Within r²SCAN+D4, Bi2CdSe2S2 [R-3m, rhombohedral] is found to have a magnetic moment of 0.00 μB/formula unit.
Within vdW-DF2, Heusler Co2FeGa is found to have a magnetic moment of 5.02 μB per formula unit.
Y4VP2Se [P2/m] was studied in HSE06 (remark: another spin order may be lower), where its net moment equals 4.32 μB/formula unit.
ZnTeO4 [P2/c] was studied in r²SCAN, where its net moment equals 0.00 μB/formula unit.
Within r²SCAN, Y3Au4Al7 [Immm, orthorhombic] is found to have a magnetic moment per formula unit of 0.00 μB.
SnGe2S6 [Fdd2, orthorhombic] was studied in PBE, where its total spin moment equals 0.00 μB/formula unit.
Within PBE, WCrSe6 [P4/mmm] (remark: doubtful; another spin order may be lower) is found to have a total magnetic moment of 2.07 μB per formula unit.
Within revTPSS, CsCl-type ZrCo is found to have a net magnetic moment per f.u. of 0.97 Bohr magnetons.